DFT results

crystal  symmetry  theory  mean Bader basin volume V_Bader of Fe [Å³]  mean Bader basin volume V_Bader of Pd [Å³]  mean Bader basin volume V_Bader of Zn [Å³]
FePd4Zn3  P4/mmm  DFT (r2SCAN)  11.2  16.6  11.2